| Formula | Symmetry | Case | Functional | Remark | Barrier to splitting adsorbed N2 in r2SCAN [eV] | Barrier to splitting gaseous N2 in r2SCAN [eV] | Energy of N2's fragments side by side in r2SCAN [eV] | Transition-state energy for splitting N2 in r2SCAN [eV] |
|---|---|---|---|---|---|---|---|---|
| V₇S₈ | P3₁21, #152 | (101̄2) face | DFT (r2SCAN) | on the V side of (10−12), next to V | 2.35 | 1.16 | -0.05 | 1.160 |